Calculated properties

hexagonal La3Te5 (P6_3/mcm); r2SCAN+rVV10; energy above the hull (EAH) 38 meV per atom; cohesive energy 4.91 eV per atom; Fermi-level density of states 0.06 per eV per atom; γ_band 1.12 mJ/(mol K²); calculated density 6.70 g/cm3; energy of formation including the spin-orbit interaction -1.751 eV per atom
cubic ScFeBa2O6 (Fm-3m); r2SCAN+U; vibrational contribution to the entropy at 50 K 11 J/(mol K); vibrational contribution to the entropy at 100 K 49 J/(mol K); vibrational contribution to the entropy at 200 K 138 J/(mol K); vibrational contribution to the entropy at 298 K 213 J/(mol K); vibrational contribution to the entropy at 600 K 369 J/(mol K); vibrational contribution to the entropy at 1000 K 492 J/(mol K)
monoclinic AlGa3Ba2 (Cm); DFT (r2SCAN); energy above the hull (EAH) 39 meV per atom; cohesive energy 3.18 eV per atom; Fermi-level density of states 0.13 per eV per atom; γ_band 1.86 mJ/(mol K²); calculated density 5.43 g/cm3
Pt4AgZn8 (Pmm2); DFT (r2SCAN); energy above the hull (EAH) 93 meV per atom; cohesive energy 3.25 eV per atom; Fermi-level density of states 0.24 per eV per atom; γ_band 7.3 mJ/(mol K²); calculated density 12.13 g/cm3; energy of formation including the spin-orbit interaction -0.358 eV per atom